DFT (r2SCAN) run on Fe2Si (diiron silicide) (space group P-3m1) finished: unit cell volume = 63.60 Å³, number of formula units Z = 2, volume per atom = 10.60 Å³
DFT-LDA run on CaMg6Y (space group P4/mmm) finished: unit cell volume = 196.8 Å³, number of atoms in the cell = 8, volume per atom = 24.60 Å³
PET-OMat-S (machine-learned potential) run on GeV2Te4 (space group I-4m2) finished: unit cell volume (Z = 2) = 367.9 Å³
rev-vdW-DF2 run on half-Heusler HfOsTe finished: unit cell volume (Z = 4) = 251.2 Å³